Simulation summary

Calculations on P4132 Mo3Al2C(100) on P213 RuGe(100) with r2SCAN+rVV10 yield a d_min (film–substrate) of 1.97 Å and an interface dipole potential step ΔV of -0.35 eV.